{"compound": "Ga₄GeAs₂Se", "space_group": "I-42m, tetragonal", "method": "PBEsol", "conventional cell volume [Å³]": 370.0, "number of formula units Z": 2}
{"compound": "Mg₆SSeTe₄", "space_group": "P3m1, trigonal", "method": "PBEsol", "conventional cell volume [Å³]": 361.6, "number of formula units Z": 1, "volume per atom [Å³]": 30.14}
{"compound": "NbTe₄", "space_group": "P4/mcc, tetragonal", "method": "PET-OMAD-S+D3(BJ) (machine-learned potential)", "conventional cell volume (10 atoms) [Å³]": 266.4}
{"compound": "Ba₇CaPb₁₆", "space_group": "Pm, monoclinic", "method": "PET-MAD-S 1.6 (machine-learned potential)", "conventional cell volume (24 atoms) [Å³]": 897.3}
{"compound": "Ta₂CN", "space_group": "P-6m2, hexagonal", "method": "PET-OMAD-S (machine-learned potential)", "conventional cell volume (Z = 2) [Å³]": 87.74}
{"compound": "LaMnSbO", "space_group": "P4/nmm", "method": "r²SCAN+rVV10", "conventional cell volume (Z = 2) [Å³]": 170.3}
{"compound": "bcc Co", "method": "r²SCAN-L", "conventional cell volume [Å³]": 21.82, "number of atoms in the cell": 2}
{"compound": "ThTc₃C", "space_group": "Pm-3m, cubic", "method": "PBEsol", "conventional cell volume [Å³]": 74.55, "number of formula units Z": 1}
{"compound": "SrY₂SnTe₂", "space_group": "P-3m1, trigonal", "method": "r2SCAN", "conventional cell volume (Z = 1) [Å³]": 195.1}
{"compound": "W₂O₃", "space_group": "P6₃/mmc, hexagonal", "method": "r²SCAN+D3(BJ)", "conventional cell volume [Å³]": 112.7, "number of atoms in the cell": 10, "volume per atom [Å³]": 11.27}
{"compound": "Nb₃C", "space_group": "Pmmn, orthorhombic", "method": "PET-MAD-S 1.6 (machine-learned potential)", "conventional cell volume [Å³]": 122.9, "number of atoms in the cell": 8}
{"compound": "LuFeNO", "space_group": "P4/mmm, tetragonal", "method": "PBEsol", "conventional cell volume (4 atoms) [Å³]": 45.72}
{"compound": "K₃Bi₂Cl₉", "space_group": "P321, trigonal", "method": "r²SCAN+rVV10", "conventional cell volume [Å³]": 452.2, "number of atoms in the cell": 14}
{"compound": "Pa(HPO₃)₂", "space_group": "P-3m1, trigonal", "method": "r²SCAN+rVV10", "conventional cell volume (Z = 1) [Å³]": 150.6}
{"compound": "otavite (CdCO₃)", "space_group": "R-3c, rhombohedral", "method": "PBE", "conventional cell volume (hexagonal axes, Z = 6) [Å³]": 360.0}
{"compound": "CdZn5S4Te2", "space_group": "R3", "method": "PET-OMat-S (machine-learned potential)", "conventional cell volume (hexagonal axes, 36 atoms) [Å³]": 867.8, "volume per atom [Å³]": 24.11}
{"compound": "Rh₄CoNiZn₆", "space_group": "I4/mmm, tetragonal", "method": "MACE-MPA-0 (machine-learned potential)", "conventional cell volume [Å³]": 320.0, "number of formula units Z": 2}
{"compound": "LiHg₂TlS₄", "space_group": "I-42m, tetragonal", "method": "optB88-vdW", "conventional cell volume (16 atoms) [Å³]": 412.3}
{"compound": "Li₅AgAs₂", "space_group": "Pm, monoclinic", "method": "HSE06", "conventional cell volume [Å³]": 119.8, "number of atoms in the cell": 8}
{"compound": "La2LuY3Bi6", "space_group": "C2/m", "method": "WC", "conventional cell volume (Z = 2) [Å³]": 763.3}
{"compound": "Eu₃InO", "space_group": "Pm-3m, cubic", "method": "r2SCAN", "conventional cell volume [Å³]": 128.1, "number of formula units Z": 1, "volume per atom [Å³]": 25.61}
{"compound": "LaNi₂Zn₃", "space_group": "P6/mmm, hexagonal", "method": "PBE", "conventional cell volume [Å³]": 99.72, "number of formula units Z": 1}
{"compound": "Fe₆SiB₂", "space_group": "P-62m, hexagonal", "method": "r2SCAN", "conventional cell volume [Å³]": 91.89, "number of atoms in the cell": 9}
{"compound": "PdCo5", "space_group": "P-6m2", "method": "PBE", "conventional cell volume (Z = 1) [Å³]": 70.38, "volume per atom [Å³]": 11.73}